## In₅PAs₄ (11-20) [#160], thickness t = 4.3 Å
PBEsol results
surface electron affinity: 3.62 eV

## anti-CdCl2-type Cs₂O (11-20), thickness t = 6.2 Å
BLYP results
surface electron affinity: 0.47 eV
expt.: Cs2O (R-3m): surface electron affinity = 0.6 eV (approximate)

## BiSbSe₃ [#8], freestanding sheet, 1-layer
PBE+D3 results
remark: doubtful
surface electron affinity: 4.91 eV

## AlSb [F-43m], (110) surface, 6.6 Å film
r2SCAN results
surface electron affinity: 4.87 eV
expt.: surface electron affinity = 3.6 eV (single crystal, (110) face, 300 K)

## cubic K₂PtBr₆ (111) [#225], thickness t = 12.2 Å
PBE results
surface electron affinity: 4.90 eV

## wurtzite InSb [P63mc], (11-20) surface, 7.0 Å film
PBE results
surface electron affinity: 4.15 eV
expt.: InSb (cubic, F-43m): surface electron affinity = 4.59 eV

## Na4ZrCO6 [C2], (100) surface, 9.3 Å film
PBE0@PBE results
surface electron affinity: 0.95 eV

## GaS, sheet, two layers, turned 180°, S over Ga
r2SCAN+D3(BJ) results
electron affinity: 3.87 eV

## CuPt-ordered Ga₂AsSb (11-20) [#160], thickness t = 4.2 Å
PBE results
surface electron affinity: 3.83 eV

## Sc2O3 [R-3c], (10-11) surface, 8.8 Å film
PBEsol results
surface electron affinity: 2.14 eV

## beta-TaNO (001), thickness t = 5.2 Å
PBE results
surface electron affinity: 4.53 eV

## SnPtS₄, freestanding sheet
r2SCAN results
electron affinity: 4.91 eV